Simulation summary

Q: What does r²SCAN + SOC give for Sb2TeSe2 (R3m, rhombohedral) (remark: The undoped crystal's own electrons and holes change the coefficient by 10 μV/K or more up to 10¹⁹ per cm³ at 600 K and up to 10²⁰ at 900 K, and the second set's often at heavier doping and lower temperature too. Those values hang on the gap, and on giving electrons and holes the same relaxation time. r2SCAN usually makes a gap too narrow. HSE06 gives these bands a gap of 0.32 eV)?
A: The undoped Seebeck coefficient (c, 300 K) is 138 μV/K, the undoped Seebeck coefficient (c, 600 K) is 221 μV/K and the undoped Seebeck coefficient (c, 900 K) is 219 μV/K.